{"compound": "Ba9Te2Se", "space_group": "C2/m", "method": "AM05", "remark": "doubtful: it includes the strain energy of another functional's geometry", "formation enthalpy [eV/atom]": -0.82}
{"compound": "Mg2PdAl3", "space_group": "R-3m", "method": "r2SCAN", "formation enthalpy [eV/atom]": -0.37}
{"compound": "WTaAlO7", "space_group": "P1", "method": "r2SCAN+rVV10", "formation enthalpy [eV/atom]": -2.84}
{"compound": "V2Ti4Ge5", "space_group": "Ibam", "method": "HSE06", "formation enthalpy [eV/atom]": -0.69}
{"compound": "VPtHfS6", "space_group": "P-31c", "method": "rev-vdW-DF2", "formation enthalpy [eV/atom]": -0.98}
{"compound": "Zn5SSe4", "space_group": "I-4", "method": "vdW-DF-cx", "remark": "doubtful: it includes the strain energy of another functional's geometry", "formation enthalpy [eV/atom]": -0.64}
{"compound": "Ba7Sb3O2", "space_group": "I4/mmm", "method": "r2SCAN+rVV10", "formation enthalpy [eV/atom]": -1.80}
{"compound": "HfGe2 (hafnium digermanide)", "space_group": "P6222", "method": "r2SCAN", "formation enthalpy [eV/atom]": -0.42}
{"compound": "In2Bi6N", "space_group": "Fm-3m", "method": "AM05", "remark": "doubtful: it includes the strain energy of another functional's geometry", "formation enthalpy [eV/atom]": 0.33}
{"compound": "Pu3K4RbO12", "space_group": "I4/m", "method": "r2SCAN+U", "formation enthalpy [eV/atom]": -2.42}
{"compound": "Be4ZnTe5", "space_group": "I-4", "method": "r2SCAN", "formation enthalpy [eV/atom]": -0.48}
{"compound": "Bi5HfLa3", "space_group": "P63/mcm", "method": "r2SCAN", "formation enthalpy [eV/atom]": -0.96}
{"compound": "CaTaO2N", "space_group": "Pmc21", "method": "r2SCANh", "formation enthalpy [eV/atom]": -2.68}
{"compound": "MgAs2", "space_group": "P21/c", "method": "r2SCAN+rVV10", "formation enthalpy [eV/atom]": -0.37}
{"compound": "Sc5GeTe4", "space_group": "C2/m", "method": "r2SCAN", "formation enthalpy [eV/atom]": -1.28}
{"compound": "NaY2PaS6", "space_group": "R3", "method": "r2SCAN+rVV10", "formation enthalpy [eV/atom]": -2.04}